DFT results

When Heusler Co2MnSi (space group Fm-3m) is calculated with DFT-r2SCAN, the lattice parameter a is 5.582 Å. Experimentally, it has a = 5.67 Å (L21).
When conduction electrons in hexagonal LaTa7O19 (space group P-6c2, no. 188) is calculated with r2SCAN+SOC, the maximum S²σ/τ at 300 K is 6.9 ×10¹⁰ W/(m K² s), the maximum S²σ/τ at 600 K is 11 ×10¹⁰ W/(m K² s) and the maximum S²σ/τ at 900 K is 13 ×10¹⁰ W/(m K² s).
When ScMgPd (space group P-62m) is calculated with DFT-r2SCAN, the avg. Bader vol. (Sc) is 12.8 Å³, the avg. Bader vol. (Mg) is 7.0 Å³ and the avg. Bader vol. (Pd) is 37.7 Å³.
We ran r2SCAN+rVV10 on Tl3Bi2InTe6 (space group C2/m) and found that its band center ε_5p − E_VBM of occupied Te states is -2.42 eV.
When a C_N center in monoclinic Ca3Al2N4 (space group C2/c, no. 15) (site 8f at 0.12 0.32 0.02) is calculated with r2SCAN with HSE06 band edges, the ZPL (e⁻ capture at q = 0) is 2.26 eV.
We ran DFT-r2SCAN on the (10-10) face of hexagonal Ni3In2 (space group P63/mmc, no. 194) (9.0 Å film) and found that its electronic density of states near the Fermi level (within about 0.2 eV) is 0.602 states/eV per atom.
When monoclinic Ca2PtCu (space group P21/m, no. 11) is calculated with DFT-r2SCAN, the shortest Pt–Cu bond length is 2.54 Å and the shortest Ca–Cu bond length is 2.97 Å.
When rhombohedral CsF3 (space group R-3m, no. 166) is calculated with DFT-PBEsol, the bulk modulus B0 is 21 GPa.